DFT-r2SCAN run on Zr3Pd3Zn2 (#193) finished: mean Bader atomic volume of zirconium = 16.1 Å^3, mean Bader atomic volume of palladium = 22.0 Å^3, mean Bader atomic volume of zinc = 13.7 Å^3
DFT-r2SCAN run on Ta2CrFe (Cmcm) finished: mean Bader atomic volume of tantalum = 15.9 Å^3, mean Bader atomic volume of chromium = 13.2 Å^3, mean Bader atomic volume of iron = 14.3 Å^3
r²SCAN+rVV10 run on GeSb4S7 (#11) finished: mean Bader atomic volume of germanium = 18.9 Å^3, mean Bader atomic volume of antimony = 21.9 Å^3, mean Bader atomic volume of sulfur = 26.5 Å^3
DFT-r2SCAN run on CrFe2AlC (#123) finished: mean Bader atomic volume of chromium = 11.9 Å^3, mean Bader atomic volume of iron = 12.2 Å^3, mean Bader atomic volume of aluminum = 10.5 Å^3, mean Bader atomic volume of carbon = 9.1 Å^3
DFT-r2SCAN run on PtCu2Au6 (#12) finished: mean Bader atomic volume of platinum = 17.3 Å^3, mean Bader atomic volume of copper = 11.2 Å^3, mean Bader atomic volume of gold = 17.3 Å^3
DFT-r2SCAN run on CaRhCu (Imma) finished: mean Bader atomic volume of calcium = 12.9 Å^3, mean Bader atomic volume of rhodium = 22.0 Å^3, mean Bader atomic volume of copper = 16.0 Å^3
DFT-r2SCAN run on Zr5Si2As2 (#64) finished: mean Bader atomic volume of zirconium = 15.3 Å^3, mean Bader atomic volume of silicon = 21.9 Å^3, mean Bader atomic volume of arsenic = 25.8 Å^3
DFT-r2SCAN run on Rb3KCd2H8 (#164) finished: mean Bader atomic volume of rubidium = 31.2 Å^3, mean Bader atomic volume of potassium = 21.6 Å^3, mean Bader atomic volume of cadmium = 26.3 Å^3, mean Bader atomic volume of hydrogen = 15.2 Å^3
DFT-r2SCAN run on CaAg5Zn2 (#71) finished: mean Bader atomic volume of calcium = 15.2 Å^3, mean Bader atomic volume of silver = 21.1 Å^3, mean Bader atomic volume of zinc = 16.6 Å^3
r²SCAN+rVV10 run on BaZn2Bi2 (#62) finished: mean Bader atomic volume of barium = 29.4 Å^3, mean Bader atomic volume of zinc = 19.4 Å^3, mean Bader atomic volume of bismuth = 38.6 Å^3
DFT-r2SCAN run on Yb2Ni3B6 (Cmmm) finished: mean Bader atomic volume of ytterbium = 12.7 Å^3, mean Bader atomic volume of nickel = 11.2 Å^3, mean Bader atomic volume of boron = 8.9 Å^3
DFT-r2SCAN run on BaCa8Mg4 (#139) finished: mean Bader atomic volume of barium = 40.1 Å^3, mean Bader atomic volume of calcium = 25.5 Å^3, mean Bader atomic volume of magnesium = 62.4 Å^3